r2SCAN+rVV10 run on C20H20F6PS12 (space group P1, No. 1) finished: colour CIELAB (L*) = 42, colour CIELAB (a*) = -2, colour CIELAB (b*) = -5, colour CIELAB (C*) = 5
r2SCAN run on MgAg4Sn (space group C2/m, No. 12) finished: mean Bader charge (Mg) = 1.58 e, mean Bader charge (Ag) = -0.38 e, mean Bader charge (Sn) = -0.08 e